* Ni3Sr2Ba2F14 [P-62m, no. 189]: r²SCAN (remark: another spin order may be lower) net magnetic moment per f.u. 2.00 μB
* CrSAt [Pmmn, no. 59]: r²SCAN+rVV10 magnetic moment per formula unit 3.0 μB